DFT results

compound & symmetry & system & method & remark & result \\
\hline
Nb2Ni2Pd & P4/mbm, tetragonal & - & DFT (r2SCAN) & - & absorption of a small sphere in water (400 to 700 nm) 8.1 μm²/μm³; absorption of a small sphere in water (700 to 1350 nm) 4.3 μm²/μm³ \\
Si1−xGex (x = 0.875)/Ge interface, strained to Ge0.90625Sn0.09375 (001) & - & - & HSE06 + spin-orbit coupling & - & electron barrier from the first layer into the second -0.055 eV; hole barrier from the first layer into the second -0.066 eV; calculated first layer's gap 0.627 eV; calculated second layer's gap 0.506 eV \\
film of Fe3W on a-Al2O3 & - & - & r2SCAN with HSE06 band edges & a learned potential made the glass; doubtful & hole barrier 4.03 eV \\
huttonite (O4SiTh) & - & p-type carriers & HSE06 + spin-orbit coupling & - & Seebeck coefficient at 900 K (doping 1e+18 per cm³) 784 μV/K; Seebeck coefficient at 900 K (doping 1e+19 per cm³) 586 μV/K; Seebeck coefficient at 900 K (doping 1e+20 per cm³) 389 μV/K; Seebeck coefficient at 900 K (doping 1e+21 per cm³) 199 μV/K \\